Computed values

Mo₃Re₂Si₃ [I4/m, tetragonal] by DFT (r2SCAN) -> magnetic moment 0.00 μB/formula unit
YNi₂Sn [P6₃/mmc, hexagonal] by DFT (r2SCAN) -> net moment 0.00 μB/formula unit
LaThIrC₂ [I4mm, tetragonal] by DFT (r2SCAN) -> total spin moment 0.00 μB/formula unit
green phase BaYb₂CuO₅ by r2SCAN+D3 -> magnetic moment 1.00 μB per formula unit